Simulation summary

According to r²SCAN, the (111) surface of PaSc3Os4 in Im-3m has a specific surface energy of 2.18 J m-2.
At the r²SCAN level, the (110) facet of tetragonal ReAlSi in I4mm shows a specific surface energy of 2.36 J m-2.
According to r²SCAN, the (131) facet of orthorhombic dicalcium germanate in Cmc2$_{1}$ has a specific surface energy of 0.71 J m-2.
At the r²SCAN level, the (21$\bar{3}$0) facet of trigonal CaZn$_{4}$Se$_{5}$ in P3m1 shows a specific surface energy of 0.31 J m-2.